Simulation summary

- Ra2AmReO6 (No. 225): hybrid DFT (HSE06) calculated band gap 0.5 eV
- CaAg2S2 (No. 164), holes: HSE06+SOC Seebeck coefficient at 600 K (doping 1e+18 per cm³) 699 μV/K, Seebeck coefficient at 600 K (doping 1e+19 per cm³) 501 μV/K, Seebeck coefficient at 600 K (doping 1e+20 per cm³) 306 μV/K, Seebeck coefficient at 600 K (doping 1e+21 per cm³) 132 μV/K
- vanadium digermanide (No. 70): DFT (PBEsol) calculated band gap 0.0 eV
- CaMg2(PO4)2 (No. 147): DFT (r2SCAN) mean Bader charge (Ca) 1.69 e, mean Bader charge (Mg) 1.77 e, mean Bader charge (P) 3.89 e, mean Bader charge (O) -1.62 e